ZnCd₃Te₄ in #121 | r2SCAN+rVV10 | volume: 33 Å³ per atom
Cu₂GdNdO₂S₂ in #99 | DFT (r2SCAN) | volume: 16 Å³ per atom